| compound | space group | system | method | Seebeck coefficient α for a doping density of 1e+18/cm³ at 300 K [uV/K] | Seebeck coefficient α for a doping density of 1e+19/cm³ at 300 K [uV/K] | Seebeck coefficient α for a doping density of 1e+20/cm³ at 300 K [uV/K] | Seebeck coefficient α for a doping density of 1e+21/cm³ at 300 K [uV/K] |
|---|---|---|---|---|---|---|---|
| Ba4InTaO8 | Cmmm | holes | r²SCAN + spin-orbit coupling | 641 | 445 | 267 | 145 |